DFT results

β-Li₃VO₄
functional: r2SCAN shifted to the HSE06 gap
long-wavelength refractive index: 1.85
high-frequency dielectric constant ε∞: 3.42
refractive index at 589 nm: 1.89
long-wavelength Δn: 0.004
optical anisotropy Δn (589 nm): 0.004
νd: 31

orthorhombic ordered K₀.₅Li₀.₅US₂ [Cmcm]
functional: r2SCAN shifted to the HSE06 gap
long-wavelength refractive index: 3.05
high-frequency dielectric constant ε∞: 9.28
refractive index at 589 nm: 1.80
long-wavelength Δn: 0.592
optical anisotropy Δn (589 nm): 0.799
E_onset (direct absorption, α = 1/μm): 0.68 eV

orthorhombic KYbFeO₃ [Cmcm]
functional: r2SCAN+U shifted to the HSE06 gap
long-wavelength refractive index: 1.84
high-frequency dielectric constant ε∞: 3.37
refractive index at 589 nm: 1.95
long-wavelength Δn: 0.126
optical anisotropy Δn (589 nm): 0.251
E_onset (direct absorption, α = 1/μm): 2.41 eV

triclinic C₁₂H₁₁N₃O₂ [P1̄]
functional: r2SCAN+rVV10 shifted to the HSE06 gap
long-wavelength refractive index: 1.85
high-frequency dielectric constant ε∞: 3.44
refractive index at 589 nm: 1.94
long-wavelength Δn: 0.654
optical anisotropy Δn (589 nm): 0.811
E_onset (direct absorption, α = 1/μm): 3.63 eV

monoclinic Ba₂Hf₃O₈ [C2/m]
functional: r2SCAN shifted to the HSE06 gap
long-wavelength refractive index: 1.89
high-frequency dielectric constant ε∞: 3.56
refractive index at 589 nm: 1.91
long-wavelength Δn: 0.056
optical anisotropy Δn (589 nm): 0.060
νd: 45

triclinic Ag₄InF₇ [P1̄]
functional: r2SCAN shifted to the HSE06 gap
long-wavelength refractive index: 1.81
high-frequency dielectric constant ε∞: 3.27
refractive index at 589 nm: 1.90
long-wavelength Δn: 0.060
optical anisotropy Δn (589 nm): 0.149
E_onset (direct absorption, α = 1/μm): 2.25 eV

trigonal AgAl(SeO₄)₂ [P3̄]
functional: r2SCAN shifted to the HSE06 gap
long-wavelength refractive index: 1.78
high-frequency dielectric constant ε∞: 3.15
refractive index at 589 nm: 1.80
long-wavelength Δn: 0.004
optical anisotropy Δn (589 nm): 0.005
νd: 51

monoclinic Nb₃O₅ [Cc]
functional: r2SCAN shifted to the HSE06 gap
long-wavelength refractive index: 4.28
high-frequency dielectric constant ε∞: 18.3
refractive index at 589 nm: 2.99
long-wavelength Δn: 1.158
optical anisotropy Δn (589 nm): 1.327
E_onset (direct absorption, α = 1/μm): 0.81 eV

monoclinic Ba₂ZnB₂S₆ [C2/m]
functional: r2SCAN shifted to the HSE06 gap
long-wavelength refractive index: 2.26
high-frequency dielectric constant ε∞: 5.10
refractive index at 589 nm: 2.38
long-wavelength Δn: 0.295
optical anisotropy Δn (589 nm): 0.375
E_onset (direct absorption, α = 1/μm): 2.61 eV

monoclinic NaAgZrTe₃ [P2₁/m]
functional: r2SCAN+rVV10 shifted to the HSE06 gap
long-wavelength refractive index: 3.38
high-frequency dielectric constant ε∞: 11.4
refractive index at 589 nm: 3.87
long-wavelength Δn: 0.499
optical anisotropy Δn (589 nm): 0.657
E_onset (direct absorption, α = 1/μm): 0.92 eV

tetragonal LiLuOSe [P4/nmm]
functional: r2SCAN shifted to the HSE06 gap
long-wavelength refractive index: 2.29
high-frequency dielectric constant ε∞: 5.23
refractive index at 589 nm: 2.38
long-wavelength Δn: 0.109
optical anisotropy Δn (589 nm): 0.131
νd: 20

orthorhombic V₂O₄(SO₄) [Pnma]
functional: r2SCAN+rVV10 shifted to the HSE06 gap
long-wavelength refractive index: 2.12
high-frequency dielectric constant ε∞: 4.49
refractive index at 589 nm: 2.25
long-wavelength Δn: 0.055
optical anisotropy Δn (589 nm): 0.088
E_onset (direct absorption, α = 1/μm): 3.05 eV

cubic BaGd₂O₄ [Fd3̄m]
functional: r2SCAN shifted to the HSE06 gap
long-wavelength refractive index: 1.92
high-frequency dielectric constant ε∞: 3.67
refractive index at 589 nm: 1.95
νd: 35
E_onset (direct absorption, α = 1/μm): 4.96 eV
theoretical absorption onset relative to the band gap: 0.47 eV

rhombohedral NiTi₃V₂(PO₄)₆ [R3]
functional: r2SCAN+U shifted to the HSE06 gap
long-wavelength refractive index: 1.90
high-frequency dielectric constant ε∞: 3.61
long-wavelength Δn: 0.157
optical anisotropy Δn (589 nm): 1.232
E_onset (direct absorption, α = 1/μm): 1.91 eV
theoretical absorption onset relative to the band gap: 0.17 eV

rhombohedral Li₄SmY₃S₈ [R3̄m]
functional: r2SCAN shifted to the HSE06 gap
long-wavelength refractive index: 2.32
high-frequency dielectric constant ε∞: 5.39
refractive index at 589 nm: 2.44
long-wavelength Δn: 0.090
optical anisotropy Δn (589 nm): 0.109
νd: 15

ZnSb2F12 [P-1]
functional: r2SCAN+rVV10 shifted to the HSE06 gap
long-wavelength refractive index: 1.49
high-frequency dielectric constant ε∞: 2.23
refractive index at 589 nm: 1.50
long-wavelength Δn: 0.005
optical anisotropy Δn (589 nm): 0.005
νd: 75

Na6H5Cl [C2/m]
functional: r2SCAN shifted to the HSE06 gap
long-wavelength refractive index: 1.64
high-frequency dielectric constant ε∞: 2.69
refractive index at 589 nm: 1.68
long-wavelength Δn: 0.002
optical anisotropy Δn (589 nm): 0.002
νd: 21

rhombohedral CeAgTeS [R3̄m]
functional: r2SCAN+rVV10 shifted to the HSE06 gap
long-wavelength refractive index: 2.57
high-frequency dielectric constant ε∞: 6.58
refractive index at 589 nm: 2.72
long-wavelength Δn: 0.024
optical anisotropy Δn (589 nm): 0.026
E_onset (direct absorption, α = 1/μm): 2.64 eV

monoclinic Cs₂Li₂SnBr₆ [C2/m]
functional: r2SCAN+rVV10 shifted to the HSE06 gap
long-wavelength refractive index: 1.83
high-frequency dielectric constant ε∞: 3.36
refractive index at 589 nm: 1.90
long-wavelength Δn: 0.043
optical anisotropy Δn (589 nm): 0.050
νd: 18

rhombohedral Zn(NO₃)₂ [R3̄]
functional: r2SCAN shifted to the HSE06 gap
long-wavelength refractive index: 1.70
high-frequency dielectric constant ε∞: 2.89
refractive index at 589 nm: 1.73
long-wavelength Δn: 0.054
optical anisotropy Δn (589 nm): 0.056
νd: 38

Rb3Nb(O2)4 [I-42m]
functional: r2SCAN shifted to the HSE06 gap
long-wavelength refractive index: 1.70
high-frequency dielectric constant ε∞: 2.88
refractive index at 589 nm: 1.72
long-wavelength Δn: 0.076
optical anisotropy Δn (589 nm): 0.076
νd: 47

EuBi2O4Br [P4/mmm]
functional: r2SCAN shifted to the HSE06 gap
long-wavelength refractive index: 2.23
high-frequency dielectric constant ε∞: 4.96
refractive index at 589 nm: 2.31
long-wavelength Δn: 0.100
optical anisotropy Δn (589 nm): 0.100
E_onset (direct absorption, α = 1/μm): 3.19 eV

orthorhombic Cr₂O₅ [P2₁2₁2₁]
functional: r2SCAN+U shifted to the HSE06 gap
long-wavelength refractive index: 2.49
high-frequency dielectric constant ε∞: 6.22
refractive index at 589 nm: 3.22
long-wavelength Δn: 0.334
optical anisotropy Δn (589 nm): 1.397
E_onset (direct absorption, α = 1/μm): 1.93 eV

YbReO3 [Pnma]
functional: r2SCAN shifted to the HSE06 gap
long-wavelength refractive index: 3.66
high-frequency dielectric constant ε∞: 13.4
refractive index at 589 nm: 1.63
long-wavelength Δn: 0.191
optical anisotropy Δn (589 nm): 0.369
E_onset (direct absorption, α = 1/μm): 1.21 eV